DFT results

Within r²SCAN+rVV10, amorphous SiC:H (9 at.% Si, 59 at.% C and 32 at.% H, ρ = 2.151 g/cm³) (remark: a learned potential made the glass; this method failed its lab check; its conductivities tend to be low) is found to have a thermal conductivity (Allen-Feldman, 100 K) of 0.378 W/m·K, a thermal conductivity (Allen-Feldman, 150 K) of 0.603 W/m·K, a thermal conductivity (Allen-Feldman, 200 K) of 0.788 W/m·K, a thermal conductivity (Allen-Feldman, 250 K) of 0.936 W/m·K, a thermal conductivity (Allen-Feldman, 400 K) of 1.22 W/m·K and a thermal conductivity (Allen-Feldman, 500 K) of 1.33 W/m·K.
amorphous As30Se70 was studied in r²SCAN+rVV10 (remark: a learned potential made the glass; this method failed its lab check; its conductivities tend to be low), where its thermal conductivity (Allen-Feldman, 100 K) equals 0.128 W/m·K, its thermal conductivity (Allen-Feldman, 150 K) equals 0.136 W/m·K, its thermal conductivity (Allen-Feldman, 200 K) equals 0.139 W/m·K, its thermal conductivity (Allen-Feldman, 250 K) equals 0.141 W/m·K, its thermal conductivity (Allen-Feldman, 400 K) equals 0.143 W/m·K and its thermal conductivity (Allen-Feldman, 500 K) equals 0.143 W/m·K.